Calculated properties

1. CeNdO₂Cl₂ (P4mm): r2SCAN+U effective density of states at the valence band edge at 300 K 9.1e+20 per cm³, spacing between the uppermost valence band and the next one of like spin 2.81 eV, energy offset to the valence-band maximum of the other spin channel 2.81 eV
2. SrPd₅ (P6/mmm), neutral vacancy on the Sr sublattice (V_{Sr}), Sr-rich conditions: r²SCAN formation energy of the unrelaxed defect 5.19 eV, total magnetic moment change ΔM 0.0 μB